Simulation summary

r²SCAN+rVV10 with HSE06 band edges run on rhombohedral SbI3 (R-3), Se on I's site (remark: further charges may be stable) finished: (+2/-1) transition level above the valence band = 0.19 eV, (+2/-1) transition level below the conduction band = 2.42 eV
HSE run on Th2O(PO4)2 (Cmce), Zr on Th's site finished: (0/-1) acceptor level above the valence band = 5.79 eV, (0/-1) acceptor level below the conduction band = 1.16 eV
r²SCAN with HSE06 band edges run on triclinic Ge7Si25 (P1, No. 1), aluminum dopant on a germanium site, 1a position with (x, y, z) = (1.0, 0.99, 0.25) finished: (0/-1) acceptor level above the valence band = 0.03 eV, (0/-1) acceptor level below the conduction band = 1.03 eV
DD-RSH-CAM run on θ-Al2O3 (C2/m), C on O's site, site 4i at 0.5 0 0.76 (remark: further charges may be stable) finished: (+4/+3) transition level above the valence band = 2.65 eV, (+4/+3) transition level below the conduction band = 6.05 eV, (+3/+1) transition level above the valence band = 3.23 eV, (+3/+1) transition level below the conduction band = 5.47 eV, (+1/0) donor level above the valence band = 3.72 eV, (+1/0) donor level below the conduction band = 4.97 eV
HSE run on triclinic AgBiP2S6 (P-1, No. 2), chlorine dopant on a sulfur site, atomic position 2i: 0.18, 0.82, 0.08 finished: (+1/-1) transition level above the valence band = 1.54 eV, (+1/-1) transition level below the conduction band = 0.37 eV
r²SCAN+rVV10 with HSE06 band edges run on orthorhombic Rb2AgNbS4 (Fddd, No. 70), vacancy on the sulfur sublattice (remark: further charges may be stable) finished: (+1/0) donor level above the valence band = 1.06 eV, (+1/0) donor level below the conduction band = 2.07 eV
DD-RSH-CAM run on orthorhombic Ag2BiSbSe4 (Imma, No. 74), tellurium dopant on an antimony site (remark: further charges may be stable) finished: (+1/0) donor level above the valence band = 0.39 eV, (+1/0) donor level below the conduction band = 0.23 eV
r²SCAN with HSE06 band edges run on minrecordite (CaZn(CO3)2), calcium self-interstitial (remark: further charges may be stable) finished: (+1/0) donor level above the valence band = 4.14 eV, (+1/0) donor level below the conduction band = 2.04 eV
HSE run on monoclinic HfO2 (P21/c), Sc on Hf's site next to Si on Hf's site finished: (0/-1) acceptor level above the valence band = 1.06 eV, (0/-1) acceptor level below the conduction band = 4.63 eV, (-1/-2) double acceptor level above the valence band = 4.82 eV, (-1/-2) double acceptor level below the conduction band = 0.87 eV
r²SCAN with HSE06 band edges run on BaSnSi3O9 (P-6c2), Cr on Sn's site finished: (+2/+1) double donor level above the valence band = 0.36 eV, (+2/+1) double donor level below the conduction band = 5.44 eV, (+1/0) donor level above the valence band = 1.22 eV, (+1/0) donor level below the conduction band = 4.58 eV, (0/-1) acceptor level above the valence band = 2.62 eV, (0/-1) acceptor level below the conduction band = 3.18 eV
r²SCAN+rVV10 with HSE06 band edges run on tetragonal CsNaTe (P4/nmm, No. 129), sodium antisite on the cesium site finished: (+1/0) donor level above the valence band = 0.21 eV, (+1/0) donor level below the conduction band = 2.69 eV
r²SCAN+rVV10 with HSE06 band edges run on MgGa2SnAs4 (I-42m), Al on Sn's site finished: (0/-1) acceptor level above the valence band = 0.03 eV, (0/-1) acceptor level below the conduction band = 1.14 eV
HSE run on In2Se3 (Cc), Se on In's site, site 4a at 0.03 0.26 0.5 finished: (+3/+1) transition level above the valence band = 0.34 eV, (+3/+1) transition level below the conduction band = 1.15 eV, (+1/0) donor level above the valence band = 0.38 eV, (+1/0) donor level below the conduction band = 1.10 eV, (0/-1) acceptor level above the valence band = 0.50 eV, (0/-1) acceptor level below the conduction band = 0.98 eV
HSE run on trigonal SrMgZnF6 (P-31c, No. 163), vacancy on the strontium sublattice (remark: further charges may be stable) finished: (-1/-2) double acceptor level above the valence band = 1.07 eV, (-1/-2) double acceptor level below the conduction band = 6.79 eV
r²SCAN with HSE06 band edges run on double perovskite Ba2YSbO6, fluorine dopant on an oxygen site finished: (+1/-1) transition level above the valence band = 4.16 eV, (+1/-1) transition level below the conduction band = 1.56 eV
r²SCAN with HSE06 band edges run on wurtzite gallium(III) nitride (P63mc, No. 186), selenium dopant on a nitrogen site (remark: further charges may be stable) finished: (+1/0) donor level above the valence band = 3.17 eV, (+1/0) donor level below the conduction band = 0.03 eV
HSE run on cubic yttria, oxygen divacancy (V_{O}–V_{O}) finished: (+1/0) donor level above the valence band = 4.57 eV, (+1/0) donor level below the conduction band = 1.08 eV, (0/-1) acceptor level above the valence band = 5.22 eV, (0/-1) acceptor level below the conduction band = 0.44 eV
r²SCAN with HSE06 band edges run on Zn3(AsO4)2 (P21/c), interstitial As finished: (+1/0) donor level above the valence band = 4.33 eV, (+1/0) donor level below the conduction band = 0.05 eV
r²SCAN run on amorphous Ta2O5, Nb on Ta's site, mean over sites (remark: the same calculation in HSE06 failed its lab check; a learned potential made the glass) finished: (+1/0) donor level above the valence band = 0.07 eV, (0/-1) acceptor level above the valence band = 3.44 eV, (-1/-2) double acceptor level above the valence band = 3.89 eV
HSE run on triclinic RuMo2Se4 (P-1, No. 2), bromine dopant on a selenium site, atomic position 2i: 0.28, 0.79, 0.78 finished: (+1/0) donor level above the valence band = 0.88 eV, (+1/0) donor level below the conduction band = 0.03 eV
DD-RSH-CAM run on rhombohedral RbSmO2 (R-3m, No. 166), rubidium antisite on the samarium site (remark: further charges may be stable; 4f levels left out) finished: (-1/-2) double acceptor level above the valence band = 2.62 eV, (-1/-2) double acceptor level below the conduction band = 3.90 eV
HSE run on amorphous hafnium-silicon-nitrogen-oxygen (18.2 at.% Hf, 18.2 at.% Si, 18.2 at.% N and 45.5 at.% O), fluorine dopant on a nitrogen site, ⟨…⟩ over sites (remark: this method failed its lab check in oxides; a learned potential made the glass) finished: (+2/+1) double donor level above the valence band = 3.00 eV, (+2/+1) double donor level below the conduction band = 1.39 eV, (+1/0) donor level above the valence band = 2.44 eV, (+1/0) donor level below the conduction band = 1.94 eV, (0/-1) acceptor level above the valence band = 4.00 eV, (0/-1) acceptor level below the conduction band = 0.38 eV
r²SCAN with HSE06 band edges run on La6WO12 (R-3), Co on W's site (remark: further charges may be stable) finished: (+2/+1) double donor level above the valence band = 0.98 eV, (+2/+1) double donor level below the conduction band = 3.59 eV, (+1/-1) transition level above the valence band = 1.24 eV, (+1/-1) transition level below the conduction band = 3.33 eV, (-1/-2) double acceptor level above the valence band = 1.76 eV, (-1/-2) double acceptor level below the conduction band = 2.80 eV
r²SCAN with HSE06 band edges run on triclinic CaHfTi2O7 (P-1, No. 2), aluminum dopant on a titanium site, atomic position 2i: 0.37, 0.13, 0.75 finished: (+1/0) donor level above the valence band = 0.33 eV, (+1/0) donor level below the conduction band = 4.30 eV, (0/-1) acceptor level above the valence band = 0.88 eV, (0/-1) acceptor level below the conduction band = 3.75 eV